First-principles data

monoclinic PtBr2 [C2/m, No. 12]
functional: r2SCAN+rVV10
total spin moment: 0.00 μB/formula unit

cubic VGe3 [Pm-3n, No. 223]
functional: r²SCAN
remark: another spin order may be lower
total magnetic moment per formula unit: 1.95 μB

monoclinic Pb2TiReO6 [C2/m, No. 12]
functional: HSE
total magnetic moment: 0.00 μB per formula unit

Mn3Si2 [R-3m]
functional: r²SCAN
remark: another spin order may be lower
total spin moment: 7.61 μB per formula unit

orthorhombic K2AgPtO4 [Cmmm, No. 65]
functional: r²SCAN
net moment: 0.00 μB/formula unit

Sc2WC2 [C2/c]
functional: r²SCAN
total spin moment: 0.00 μB per formula unit

monoclinic CaHg(O2)2 [P21/c, No. 14]
functional: HSE
magnetic moment: 0.00 μB/formula unit

Na2SiP2 [Ibam]
functional: r2SCAN+rVV10
M_tot: 0.00 μB per formula unit